Simulation summary

LiBaScCl6 (space group P-31c) / r2SCAN+rVV10 / computed smallest direct band-gap energy E<sub>g</sub>,dir 4.60 eV
4H-ZnS (space group P63mc), F on S's site, site 2b at 1/3 2/3 0.44, in the growth that favours it most / r2SCAN with HSE06 band edges / defect formation energy E^f for a mid-gap Fermi level 1.00 eV
LaTeF (space group P63/mmc), at 300 K / r2SCAN / cutoff frequency for 50% of the phonon heat transport 66 cm^-1 / cutoff frequency for 90% of the phonon heat transport 115 cm^-1
colquiriite-type LiCaGaF<sub>6</sub> / r2SCAN / hole effective mass m<sub>h</sub>* in the (001) plane 34 m₀ / hole eff. mass (c direction) 14 m₀
Hf<sub>2</sub>Mo<sub>2</sub>C<sub>3</sub>N (space group Pmmm) / PET-OMat-S (machine-learned potential) / wavenumber of the lowest-lying optical phonon at the Brillouin zone centre (negative if imaginary) 50.57 cm^-1
tetragonal SrHfO<sub>3</sub> / r2SCAN / E_above_hull 7 meV/atom / cohesive energy (E<sub>coh</sub>) 6.98 eV atom⁻¹ / density 7.63 g/cm3 / spin-orbit-corrected formation energy per atom -3.643 eV atom⁻¹; vs expt.: SrHfO3 (monoclinic): formation enthalpy -3.787 eV/atom; SrHfO3 (perovskite): density 7.74 g/cm³ (from unit-cell volume)
ZnV<sub>2</sub>S<sub>4</sub> (space group Ima2) / r2SCAN + spin-orbit coupling / spin magnetization 0.37 T
Cu<sub>2</sub>AuAlS<sub>4</sub> (space group I-42m) / r2SCAN / average Bader volume of Cu 13.1 Å³ / average Bader volume of Au 22.9 Å³ / average Bader volume of Al 5.3 Å³ / average Bader volume of S 24.5 Å³